DFT results

Task: estimate the DFT (r2SCAN) result for AsSe2 in C2.
Answer: electronic permittivity by r2SCAN 9.44

Task: estimate the DFT (r2SCAN) result for BeZnGe2As4 in I-4.
Answer: electronic permittivity by r2SCAN 12.16

Task: estimate the DFT (r2SCAN) result for SrZn2P2 in P-3m1.
Answer: electronic permittivity by r2SCAN 9.53

Q: What does DFT (r2SCAN) give for LaMg2TaN4 in I-42m?
A: The electronic permittivity by r2SCAN is 6.12.

Task: estimate the DFT (r2SCAN) result for HgBeTe2 in I-42d.
Answer: electronic permittivity by r2SCAN 9.45

Q: What does DFT (r2SCAN) give for GaAsS3 in Cmc21?
A: The electronic permittivity by r2SCAN is 9.02.

Q: What does DFT (r2SCAN) give for Ga4GeSb2Te in I-42m?
A: The electronic permittivity by r2SCAN is 14.49.

Task: estimate the DFT (r2SCAN) result for CsAsSe2 in P21/c.
Answer: electronic permittivity by r2SCAN 5.45

Q: What does DFT (r2SCAN) give for barium carbide (BaC2) in Cmcm?
A: The electronic permittivity by r2SCAN is 4.02.